Calculated properties

According to r2SCAN+rVV10, Sr8Ag2N [C2/m] has a logarithmic derivative of the magnetic moment with respect to volume of -0.31 and a bulk modulus (K) of 18.5 GPa.
According to r2SCAN, Mg₂Ni₂Y₅ [Cmce, #64] has a shortest Ni–Ni distance of 2.40 Å, a shortest Y–Ni bond length of 2.86 Å and a shortest Y–Mg bond length of 3.30 Å.
At the r2SCAN+rVV10 level, the Cd₂Mg₂SeTe₃ (100) surface [C2, #5] (outermost layer Mg (out of MgCd), subsurface TeSe, MgCd and 2 Te, from the bulk band edges) shows a CBM depth below vacuum of 4.9 eV.
At the PET-MAD-S 1.6 (machine-learned potential) level, F₆Na₂Sn [P3̄1m, #162] shows a ΔH_f of -2.9 eV atom⁻¹.